DFT results

SrPd2Zn5 (No. 71); r2SCAN; Re(ε) at 633 nm -20; ε″(633 nm) 11
Ce2Hf2O5Se2 (No. 139); r2SCAN shifted to the HSE06 gap; refractive index at 589 nm (E ⊥ c) 2.32; index of refraction along c at a wavelength of 589 nm 2.20
La2IrZn3Ga4 (No. 115); r2SCAN; partial DOS of La 5d states at EF per eV and La atom 0.81; partial DOS of La 4f states at EF per eV and La atom 0.099; partial DOS of Ir 5d states at EF per eV and Ir atom 0.93; partial DOS of Zn 3d states at EF per eV and Zn atom 0.017; partial DOS of Ga 4s states at EF per eV and Ga atom 0.046; partial DOS of Ga 4p states at EF per eV and Ga atom 0.37
MgB2C2 (No. 64), phosphorus on the carbon site (P_C), Wyckoff site 8f, x = 0, y = 0.08, z = 0.77, optimal growth conditions for forming this defect; r2SCAN with HSE06 band edges; formation energy (EF = Eg/2) 2.31 eV
MoIr (No. 123); HSE06; calculated bandgap energy 0.00 eV [measured: MoIr (Pmma): band gap 0 eV (a metal, no gap)]
Co7Ni5 (No. 25); r2SCAN; ρλ along the worst axis 10.7 ×10⁻¹⁶ Ω m²; spin polarization of the current 71 %
monoclinic ZrO2 (P21/c), Sc on Zr's site next to interstitial H; HSE06; binding energy Eb (Sc_Zr^0 + H_i^+ -> (Sc_Zr–H_i)^+, positive means attraction) 0.25 eV; binding energy Eb (Sc_Zr^- + H_i^+ -> (Sc_Zr–H_i)^0, positive means attraction) 0.44 eV; binding energy Eb (Sc_Zr^- + H_i^- -> (Sc_Zr–H_i)^2-, positive means attraction) -0.09 eV
C14H11N3O2 (No. 2); r2SCAN+rVV10; shear modulus μ 4.1 GPa; Young's modulus (Y) 11.0 GPa; Poisson's ratio ν 0.33; density 1.43 g/cm3; inverse volume compressibility 10.3 GPa; universal elastic anisotropy (AU) 5.2
ordered BiSbS1.5Te1.5 (No. 166); r2SCAN+D3(BJ); E_form -0.30 eV atom⁻¹
Cs2Cu3CoF12 (No. 12); r2SCAN+U; total magnetic moment per atom 0.11 μ_B/atom
non-crystalline Si22.2P5.1Ca3.4Y3.4O65.8; r2SCAN+rVV10 (remark: a learned potential made the glass); harmonic phonon specific heat at 500 K 0.874 J/(g K); harmonic phonon specific heat at 600 K 0.927 J/(g K)
GaAm2SbO7 (No. 74); r2SCAN; DOS effective mass md* of the conduction band 2.9 m_0; effective density of states in the conduction band at 300 K 1.3e+20 cm^-3; CB1–CB2 separation within the CBM spin channel 0.14 eV; separation between the spin-up and spin-down conduction band minima 0.76 eV; effective mass of holes 3.6 m_0; m*_DOS,h 4.1 m_0
C1b MnNiSb; r2SCAN; partial DOS of Mn 3d states at EF per eV and Mn atom 0.22; partial DOS of Ni 3d states at EF per eV and Ni atom 0.24; partial DOS of Sb 5s states at EF per eV and Sb atom 0.029; partial DOS of Sb 5p states at EF per eV and Sb atom 0.28
SrYAgTe2Se (Cmcm), electrons; HSE06+SOC; Seebeck coefficient at 300 K and a carrier concentration of 1e+18 cm⁻³ -422 μV K⁻¹; Seebeck coefficient at 300 K and a carrier concentration of 1e+19 cm⁻³ -230 μV K⁻¹; Seebeck coefficient at 300 K and a carrier concentration of 1e+20 cm⁻³ -82 μV K⁻¹; Seebeck coefficient at 300 K and a carrier concentration of 1e+21 cm⁻³ -26 μV K⁻¹
RbPaS3 (Pm-3m), Ni on Pa's site, in the growth that favours it most; r2SCAN+rVV10 with HSE06 band edges; formation energy (EF = Eg/2) 1.48 eV
HfRhPtAu (Pmmm); HSE06; θD^el 328.8 K